First-principles data

compound, symmetry, theory, result
Al₅As₃P₂, R3m, GGA-PBEsol, cell volume (hexagonal axes) 655.7 Å³; number of formula units Z 3
BiGaAlAs3, C2221, r²SCAN, cell volume 644.0 Å³; number of formula units Z 4
MoRuCoSi3, Pmm2, HSE06, cell volume 85.91 Å³; number of atoms in the cell 6; volume per atom 14.32 Å³
inverse perovskite InTi₃N, -, GGA-PBEsol, cell volume (5 atoms) 71.51 Å³
HgUCl₄ (mercury uranium chloride), C2/c, r²SCAN+rVV10, cell volume 795.4 Å³; number of atoms in the cell 24
YSi2, R-3m, r²SCAN, cell volume (hexagonal axes) 362.7 Å³; number of atoms in the cell 18
intermetallic Zr₂FeIn, P4/mmm, GGA-PBEsol, cell volume 74.43 Å³; number of formula units Z 1
TiW₂MoS₈ (titanium tungsten molybdenum sulfide), P3m1, GFN1-xTB (tight binding), cell volume (Z = 1) 204.7 Å³
beryllium hydroxide, P2₁2₁2₁, r²SCAN, cell volume 145.4 Å³; number of formula units Z 4
ZrTa2Ti3Ge2Si, Amm2, rSCAN, cell volume 298.3 Å³; number of formula units Z 2; volume per atom 16.57 Å³
antimony tritelluride, C2/m, rVV10, cell volume (Z = 2) 348.4 Å³; volume per atom 34.84 Å³
RbYTe₂O₆, Pnma, LDA, cell volume (40 atoms) 652.0 Å³
Ti₄InAlC₂ (titanium indium aluminum carbide), P6̄m2, r²SCAN, cell volume 115.4 Å³; number of atoms in the cell 8
intermetallic MgRh₂Ga, Fm3̄m, r²SCAN, cell volume 222.0 Å³; number of atoms in the cell 16
AgInSb2, C2/m, r²SCAN, cell volume (Z = 2) 203.6 Å³
AuPS₂, Cm, r²SCAN+rVV10, cell volume (Z = 2) 173.3 Å³
CsGdTeSe, P63mc, r²SCAN+rVV10, cell volume 286.5 Å³; number of atoms in the cell 8
SnCu₂SeS₂, Cc, r²SCAN+rVV10, cell volume 496.8 Å³; number of formula units Z 4; volume per atom 20.70 Å³
LaRhN₃ (lanthanum rhodium nitride), Cmmm, r²SCAN, cell volume (Z = 4) 280.6 Å³
EuZnBi2, I4/mmm, r²SCAN+rVV10, cell volume 439.0 Å³; number of formula units Z 4
SrI₄ (strontium iodide), C2/m, r²SCAN, cell volume 496.9 Å³; number of formula units Z 2; volume per atom 49.69 Å³
hauerite (manganese disulfide), -, vdW-DF2, cell volume 239.0 Å³; number of atoms in the cell 12
intermetallic MoRu₃, Fm3̄m, RPBE, cell volume (16 atoms) 238.8 Å³; volume per atom 14.92 Å³
L12 Pd₃La, -, rev-vdW-DF2, cell volume 73.80 Å³; number of atoms in the cell 4